Computed values

formula, symmetry, method, result
cubic CuAuY2, "Fm-3m, no. 225", DFT-PBEsol, unit cell volume 341.5 Å³; number of atoms in the cell 16
BaZn2AlSn, Fmm2, DFT-HSE06, unit-cell volume (20 atoms) 488.1 Å³; volume per atom 24.41 Å³